BLYP run on PGO [#143] finished: volume of the unit cell (57 atoms) = 1097 Å³
r2SCAN meta-GGA run on BeCo₂FeSi₂ [#65] finished: cell volume = 117.0 Å³, number of formula units Z = 2
WC run on TaAu3 [Pm-3m] finished: cell volume = 70.29 Å³, number of formula units Z = 1, volume per atom = 17.57 Å³
CHGNet 0.3.0 (machine-learned potential) run on NaCl-type yttrium monoarsenide finished: volume of the conventional unit cell (Z = 4) = 198.0 Å³, volume per atom = 24.75 Å³
r2SCAN meta-GGA run on LiPt2Be [P4/mmm] finished: cell volume (Z = 1) = 47.04 Å³
r²SCAN+U run on Ir₂Co₃O₇ [#31] finished: volume of the unit cell = 246.0 Å³, number of atoms in the cell = 24
rVV10 run on RuBaAs [#129] finished: conventional cell volume (Z = 2) = 172.7 Å³
r²SCAN+D4 run on S2Br2 [Aea2] finished: unit cell volume = 473.9 Å³, number of atoms in the cell = 16
GGA-PBEsol run on Zr₂GeSiO₈ [#82] finished: unit-cell volume = 242.5 Å³, number of formula units Z = 2, volume per atom = 10.10 Å³
r2SCAN meta-GGA run on NbRhO₄ [#18] finished: cell volume V = 132.0 Å³, number of atoms in the cell = 12
r2SCAN meta-GGA run on AuIn₃O₆ [#2] finished: volume of the conventional unit cell (Z = 1) = 123.6 Å³
PET-OMAD-S (machine-learned potential) run on Ti₃WHfC₅ [#160] finished: cell volume V (hexagonal axes, 30 atoms) = 311.8 Å³
SCAN run on ZnNa₂Ge₂Se₆ [#140] finished: unit cell volume (44 atoms) = 1151 Å³
DFT-LDA run on ZnCdO₂ [#156] finished: unit cell volume (4 atoms) = 53.41 Å³, volume per atom = 13.35 Å³
GGA-PBEsol run on SnPb₂Se₃ [#71] finished: unit-cell volume (12 atoms) = 332.7 Å³, volume per atom = 27.73 Å³
r2SCAN meta-GGA run on Pd₂HfSi₂ [#139] finished: unit cell volume (Z = 2) = 156.0 Å³
EAM (force field) run on AgAl₃ [#221] finished: cell volume V = 66.79 Å³, number of atoms in the cell = 4, volume per atom = 16.70 Å³
GGA-PBEsol run on IrInO4 [P2/c] finished: unit cell volume = 140.5 Å³, number of atoms in the cell = 12
rSCAN run on Ni₂PtFe [#123] finished: unit cell volume (Z = 1) = 49.08 Å³
r2SCAN meta-GGA run on PbP₂O₆ [#14] finished: cell volume = 1023 Å³, number of atoms in the cell = 72, volume per atom = 14.21 Å³
DFT-LDA run on super-tetragonal BFO finished: volume of the conventional unit cell = 62.81 Å³, number of formula units Z = 1
r²SCAN+rVV10 run on Nd5CSe4 [I4/m] finished: unit cell volume (Z = 2) = 502.0 Å³
PET-OMat-S (machine-learned potential) run on Fe₅TiB₂ [#71] finished: unit cell volume = 168.5 Å³, number of atoms in the cell = 16, volume per atom = 10.53 Å³
r²SCAN+SOC run on Mo₅W₄Zr [#123] finished: unit cell volume = 162.9 Å³, number of atoms in the cell = 10, volume per atom = 16.29 Å³
SevenNet-0+D3(BJ) (machine-learned potential) run on In2ScAlO6 [C2/m] finished: cell volume = 224.0 Å³, number of atoms in the cell = 20, volume per atom = 11.20 Å³
r2SCAN meta-GGA run on MgZr2Cu3 [P-3m1] finished: cell volume V (Z = 2) = 198.2 Å³
GGA-PBE run on Ti2HfCN2 [P3m1] finished: unit cell volume = 63.35 Å³, number of formula units Z = 1, volume per atom = 10.56 Å³
r2SCAN meta-GGA run on GaPd₅Co₂S₂ [#139] finished: cell volume (20 atoms) = 282.6 Å³
GGA-PBEsol run on MoV₄Si₃ [#140] finished: unit-cell volume = 417.7 Å³, number of atoms in the cell = 32
SevenNet-0 (machine-learned potential) run on SnInAgO₄ [#82] finished: volume of the unit cell = 263.8 Å³, number of atoms in the cell = 14
GGA-PBEsol run on Sn₂C [#74] finished: cell volume V = 244.1 Å³, number of atoms in the cell = 12
HSE06 hybrid DFT run on wurtzite indium(III) nitride finished: volume of the conventional unit cell (4 atoms) = 61.80 Å³